Simulation summary

MACE-MPA-0+D3(BJ) (machine-learned potential) run on Rb2Ga2As2O in C2/m finished: cell volume per atom = 23.8 Å3/atom
r²SCAN run on Ba2FeH6 in Fm-3m finished: cell volume per atom = 13.4 Å3/atom
r2SCAN+U run on K4Cu3Cl10 in I4/mmm finished: cell volume per atom = 23.8 Å3/atom
r²SCAN run on Tc2Ge in I4/mmm finished: cell volume per atom = 13.9 Å3/atom
r2SCAN+rVV10 run on Rb2K3InI6 in C2/m finished: cell volume per atom = 44.6 Å3/atom
r2SCAN+rVV10 run on ZrPo3 in P21/m finished: cell volume per atom = 32.3 Å3/atom
r²SCAN run on InGaN2 in C2 finished: cell volume per atom = 13.3 Å3/atom
PET-MAD-S 1.6 (machine-learned potential) run on In2Bi3Sb in P-6m2, -1.5% uniaxial strain along [0001] finished: cell volume per atom = 30.0 Å3/atom
r²SCAN run on La3BeSi3 in Imm2 finished: cell volume per atom = 23.6 Å3/atom
r²SCAN run on ErP5O14 in Pnma finished: cell volume per atom = 12.3 Å3/atom
r²SCAN run on Sc3HfZn8 in P3m1 finished: cell volume per atom = 16.4 Å3/atom
r²SCAN run on LiAlW2N4 in Pnnm finished: cell volume per atom = 9.1 Å3/atom
r2SCAN+rVV10 run on Cs3Rb4NaI8 in R-3m finished: cell volume per atom = 49.9 Å3/atom
PBEsol run on Na2Ag2Cl3Br in P4/mmm finished: cell volume per atom = 21.7 Å3/atom
HSE06 run on Cu2HgZrSe2Te2 in Fmm2, +2% biaxial strain in the (100) plane finished: cell volume per atom = 28.2 Å3/atom
LDA run on VTa3CN3 in P3m1 finished: cell volume per atom = 10.1 Å3/atom
r²SCAN run on Ti5CN4 in R-3m finished: cell volume per atom = 9.6 Å3/atom
LDA run on CdPb2As2 in R-3m finished: cell volume per atom = 24.9 Å3/atom
rev-vdW-DF2 run on Ga5Al3Se7S in P3m1, under an applied pressure of 0.5 GPa finished: cell volume per atom = 24.1 Å3/atom
r²SCAN run on CoRhIr2 in P4/mmm finished: cell volume per atom = 13.3 Å3/atom
PBEsol run on CsYHgBr6 in P312 finished: cell volume per atom = 40.0 Å3/atom
mBEEF run on zinc-blende GaSb in F-43m, +2% biaxial strain in the (001) plane finished: cell volume per atom = 29.6 Å3/atom
r²SCAN run on Ba3LaCuAs4 in Cm finished: cell volume per atom = 30.5 Å3/atom
r²SCAN run on Mg3Y2Lu2Co2 in Pm finished: cell volume per atom = 23.1 Å3/atom